{"formula": "Zn2PN3", "sg": "Cmc21", "xc": "GGA-PBEsol", "volume of the conventional unit cell (24 atoms) [Å³]": 249.4, "volume per atom [Å³]": 10.39}
{"formula": "ZrWSe3Te", "sg": "P3m1", "xc": "r2SCAN+rVV10", "unit-cell volume [Å³]": 144.3, "number of formula units Z": 1}